First-principles data

| crystal | space group | functional | remark | result |
|---|---|---|---|---|
| CsEr2Cu3Se5 | Cmcm | r2SCAN meta-GGA | 4f levels left out | energy above hull 6 meV/atom; density 6.80 g/cm³ |
| K2AgCuF6 | Fm-3m | r2SCAN meta-GGA | - | energy above hull 0.0 meV/atom; cohesive energy 3.62 eV/atom; density 4.12 g/cm³ |